r²SCAN gives Mg2Sn9O13 in C2/m a states at Fermi level with spin-orbit coupling of 0.04 per eV per atom. r²SCAN gives Y4MgAuZn2 in R-3m a states at Fermi level with spin-orbit coupling of 0.67 per eV per atom. r²SCAN gives U6Fe16Si7 in Fm-3m a states at Fermi level with spin-orbit coupling of 1.00 per eV per atom. r²SCAN+U gives radium molybdenum oxide (RaMoO3) in P4/mmm a states at Fermi level with spin-orbit coupling of 0.15 per eV per atom. r²SCAN gives TiV5W6 in Immm a states at Fermi level with spin-orbit coupling of 0.95 per eV per atom and a cohesive energy with spin-orbit coupling of 6.14 eV/atom. r²SCAN gives intermetallic Y5Au4In in P4/mmm a states at Fermi level with spin-orbit coupling of 0.54 per eV per atom. r²SCAN predicts that intermetallic MnIrGa in P-62m has a states at Fermi level with spin-orbit coupling of 0.44 per eV per atom. r²SCAN+rVV10 predicts that calcium scandium antimonide (Ca2Sc3Sb4) in P2_1/c has a states at Fermi level with spin-orbit coupling of 0.45 per eV per atom.